First-principles data

tetragonal AgGaS2 | the study of doping limits (r2SCAN, against HSE06's band edges) | CBM energy minus n-type Fermi-level pinning energy 0.614 eV | Fermi-level limit for hole doping, measured upward from the top of the valence band -0.15 eV
Bi2Cs2LiY (Ibam, No. 72) | r2SCAN + spin-orbit coupling | r2SCAN band gap with spin-orbit coupling 1.05 eV
CaNi5Si3 (Cmcm, No. 63) | r2SCAN meta-GGA | density of states at the Fermi level 0.43 per eV per atom
HfTi2Ga (Cmcm) | r2SCAN meta-GGA | stiffness coefficient c44 75.3 GPa | stiffness coefficient c55 94.8 GPa | stiffness coefficient c66 77.6 GPa
LuO4Y (Cm, No. 8), at T = 300 K | r2SCAN meta-GGA | wavenumber below which vibrational modes carry 50% of the heat current 75 1/cm | wavenumber below which vibrational modes carry 90% of the heat current 184 1/cm
wurtzite AlN (P63mc, No. 186), H_i-V_Al | PBE0 (remark: v_Al can rearrange into a lower defect) | E_bind (positive = bound) for V_Al (q = 0) + H_i (q = +1) ⇌ (V_Al–H_i) (q = +1) 2.57 eV | E_bind (positive = bound) for V_Al (q = -1) + H_i (q = +1) ⇌ (V_Al–H_i) (q = 0) 3.53 eV | E_bind (positive = bound) for V_Al (q = -2) + H_i (q = +1) ⇌ (V_Al–H_i) (q = -1) 4.05 eV | E_bind (positive = bound) for V_Al (q = -3) + H_i (q = +1) ⇌ (V_Al–H_i) (q = -2) 4.60 eV
Cu2F8SnTl (P-1, No. 2) | r2SCAN+U | electron occupation of the 6s subshell per thallium atom 1.9 | barycentre of the filled part of the Tl 6s band referenced to the Fermi energy -4.35 eV | electron occupation of the 6p subshell per thallium atom 0.4 | barycentre of the filled part of the Tl 6p band referenced to the Fermi energy -5.28 eV | electron occupation of the 3d subshell per copper atom 9.5 | barycentre of the filled part of the Cu 3d band referenced to the Fermi energy -3.13 eV
In2Sb4SnZn (I-42m, No. 121), H_i defect | a hydrogen-like model (on r2SCAN's band mass) (remark: a hydrogen-like estimate) | donor level below the CBM (HSE06) 0.00 eV | depth of the deepest CTL from the closest band edge (HSE06 hybrid functional) 0.00 eV
MgO3Zr (R-3, No. 148) | WC | V/N 11.7 A^3/atom
gamma-HZr (P42/mmc, No. 131), (112) face | r2SCAN meta-GGA | work function 2.91 eV
KLi2O4V (I-42m, No. 121) | r2SCAN meta-GGA | ΔEf -2.45 eV atom⁻¹
PbRb2Te2 (Ibam, No. 72), (001) biaxial strain, ε = +1.5% | HSE06 hybrid DFT | longest Te bond length in the first coordination shell 3.158 Å | strain perpendicular to the (001) plane -1.109 %
RaSe3V (Cmc21, No. 36) | r2SCAN+rVV10 | energy above the hull (EAH) 0.0 meV/atom | energy of cohesion 4.42 eV atom⁻¹ | calculated density 6.56 g/cm^3 | formation enthalpy with spin-orbit coupling -1.472 eV atom⁻¹
2H-Se2W, V_W defect, under the most favorable growth conditions for the defect | r2SCAN+rVV10 with HSE06 band edges | defect formation enthalpy with the Fermi energy at midgap 3.43 eV
L12 AlPt3 | DFT-LDA | theoretical band gap Eg 0.00 eV
MgNi2AsO6 (P1) | r2SCAN+U | average vibrational frequency of the magnesium atoms 322 1/cm | average vibrational frequency of the nickel atoms 270 1/cm | average vibrational frequency of the arsenic atoms 303 1/cm | average vibrational frequency of the oxygen atoms 490 1/cm